First-principles data

Formula; Space group; Functional; Average Fe spin magnetic moment within the atomic sphere [μ_B]
FeY3Se; #11; r²SCAN; 2.53